zircon-type NbBO4, gap: HSE06 / the Bethe-Salpeter equation (on r²SCAN's bands) / S_1 exciton binding energy (BSE): 0.526 eV / E(first bright exciton) − E(S_1): 0.000 meV / energy of the first non-dark singlet exciton relative to the lowest singlet: 0.000 meV / total oscillator strength of the first bright excitonic transition: 0.34 per nm³ / oscillator strength f of the lowest-energy bright exciton, maximized over light polarization: 1.0 per nm³ / E(S_1) − E(T_1): 89.6 meV